Calculated properties

[r²SCAN] hexagonal GaN, substitutional As on the N site next to substitutional S on the N site: ΔE relative to the closest pair (lowest found, q = +1, d = 4.5 Å) = -0.07 eV
[r²SCAN] zinc-blende Si0.5Ge0.5, substitutional As on the Si site next to substitutional Sb on the Si site, ordered arrangement of the alloy atoms: ΔE relative to the closest pair (lowest found, q = +2, d = 5.55 Å) = -0.08 eV
[r²SCAN] α-Al2O3, substitutional Ca on the Al site next to an O vacancy: ΔE relative to the closest pair (lowest found, q = +1, d = 3.22 Å) = 1.51 eV, ΔE relative to the closest pair (lowest found, q = +1, d = 3.43 Å) = 1.55 eV, ΔE relative to the closest pair (lowest found, q = +1, d = 3.56 Å) = 1.45 eV, ΔE relative to the closest pair (lowest found, q = +1, d = 3.86 Å) = 1.24 eV, ΔE relative to the closest pair (lowest found, q = +1, d = 4.16 Å) = 0.63 eV, ΔE relative to the closest pair (lowest found, q = +1, d = 4.33 Å) = 1.14 eV